Simulation summary

According to r²SCAN, CuNdOSe [P4/nmm, no. 129] has an electrons per atom (filled shells, Se 4p) of 4.9 and a band centre from the valence band top (filled shells, Se 4p) of -3.64 eV.
According to r²SCAN, Mn2Co5GeB2 [P4/mbm] has an electrons per atom (filled shells, Mn 3d) of 5.6, a band centre from the Fermi level (filled shells, Mn 3d) of -2.40 eV, an electrons per atom (filled shells, Co 3d) of 7.9, a band centre from the Fermi level (filled shells, Co 3d) of -2.00 eV, an electrons per atom (filled shells, Ge 4s) of 1.4 and a band centre from the Fermi level (filled shells, Ge 4s) of -9.89 eV.
At the r2SCAN+rVV10 level, Ce3K3Se8Sn [R-3m, no. 166] shows an electrons per atom (filled shells, K 3p) of 6.0, a band centre from the Fermi level (filled shells, K 3p) of -13.99 eV, an electrons per atom (filled shells, Ce 5d) of 1.8 and an electrons per atom (filled shells, Sn 5s) of 1.4.
At the r2SCAN+rVV10 level, As2H2Hg3O8 [C2/c, no. 15] shows an electrons per atom (filled shells, As 4p) of 1.2, a band centre from the valence band top (filled shells, As 4p) of -5.31 eV, an electrons per atom (filled shells, O 2p) of 5.0 and a band centre from the valence band top (filled shells, O 2p) of -3.16 eV.
At the r2SCAN+rVV10 level, Sr2GaSbP [P21/m] shows an electrons per atom (filled shells, Ga 4s) of 1.2, a band centre from the Fermi level (filled shells, Ga 4s) of -7.44 eV, an electrons per atom (filled shells, Ga 4p) of 2.4, an electrons per atom (filled shells, Sb 5s) of 1.6, a band centre from the Fermi level (filled shells, Sb 5s) of -9.64 eV and an electrons per atom (filled shells, Sb 5p) of 4.0.
At the r2SCAN+rVV10 level, HfSe4Sr2 [Pbam, no. 55] shows an electrons per atom (filled shells, Hf 5d) of 2.5, an electrons per atom (filled shells, Se 4p) of 5.0 and a band centre from the valence band top (filled shells, Se 4p) of -2.10 eV.
According to r²SCAN, AsP2RbZn4 [P4/mmm, no. 123] has an electrons per atom (filled shells, As 4p) of 4.8, a band centre from the valence band top (filled shells, As 4p) of -3.32 eV, an electrons per atom (filled shells, P 3p) of 4.6 and a band centre from the valence band top (filled shells, P 3p) of -2.66 eV.
According to r2SCAN+rVV10, KLaSe4Si [P2_1, no. 4] has an electrons per atom (filled shells, K 3p) of 6.0, a band centre from the valence band top (filled shells, K 3p) of -13.26 eV, an electrons per atom (filled shells, La 5d) of 1.7, an electrons per atom (filled shells, La 4f) of 0.2, a band centre from the valence band top (filled shells, La 4f) of -1.07 eV and an electrons per atom (filled shells, Si 3p) of 2.3.
According to r2SCAN+rVV10, K6MgTe4 [P6_3mc, no. 186] has an electrons per atom (filled shells, K 3p) of 6.0, a band centre from the valence band top (filled shells, K 3p) of -13.68 eV, an electrons per atom (filled shells, Te 5s) of 1.8, a band centre from the valence band top (filled shells, Te 5s) of -9.26 eV, an electrons per atom (filled shells, Te 5p) of 5.4 and a band centre from the valence band top (filled shells, Te 5p) of -0.76 eV.
At the r²SCAN level, V6ZnGa [Amm2] shows an electrons per atom (filled shells, V 3d) of 4.0, a band centre from the Fermi level (filled shells, V 3d) of -1.40 eV, an electrons per atom (filled shells, Zn 3d) of 9.9, a band centre from the Fermi level (filled shells, Zn 3d) of -7.19 eV, an electrons per atom (filled shells, Ga 4s) of 1.2 and a band centre from the Fermi level (filled shells, Ga 4s) of -7.20 eV.
At the r²SCAN level, Nb6Sn6Y [P6/mmm, no. 191] shows an electrons per atom (filled shells, Sn 5p) of 2.7 and a band centre from the Fermi level (filled shells, Sn 5p) of -2.72 eV.
At the r2SCAN+rVV10 level, Ca2InBiAs [P21/m] shows an electrons per atom (filled shells, In 5s) of 1.3, a band centre from the Fermi level (filled shells, In 5s) of -5.92 eV, an electrons per atom (filled shells, In 5p) of 2.1, an electrons per atom (filled shells, Bi 6s) of 1.8, a band centre from the Fermi level (filled shells, Bi 6s) of -10.96 eV and an electrons per atom (filled shells, Bi 6p) of 3.9.
At the r²SCAN level, CCaInLa2 [P4/mmm, no. 123] shows an electrons per atom (filled shells, La 5d) of 2.1, an electrons per atom (filled shells, La 4f) of 0.2, a band centre from the Fermi level (filled shells, La 4f) of -0.83 eV, an electrons per atom (filled shells, In 5s) of 1.3, a band centre from the Fermi level (filled shells, In 5s) of -4.77 eV and an electrons per atom (filled shells, In 5p) of 2.6.
At the r²SCAN level, Ge4Y3Zn2 [C2/m, no. 12] shows an electrons per atom (filled shells, Ge 4p) of 3.2 and a band centre from the Fermi level (filled shells, Ge 4p) of -3.15 eV.
According to r²SCAN, Cs2F6PbSr [Fm-3m, no. 225] has an electrons per atom (filled shells, F 2p) of 5.7 and a band centre from the valence band top (filled shells, F 2p) of -2.59 eV.
At the r²SCAN level, Ca2Ge3MnRh4 [P-4m2, no. 115] shows an electrons per atom (filled shells, Mn 3d) of 5.5, a band centre from the Fermi level (filled shells, Mn 3d) of -3.03 eV, an electrons per atom (filled shells, Rh 4d) of 8.5, a band centre from the Fermi level (filled shells, Rh 4d) of -2.80 eV, an electrons per atom (filled shells, Ge 4s) of 1.5 and a band centre from the Fermi level (filled shells, Ge 4s) of -9.33 eV.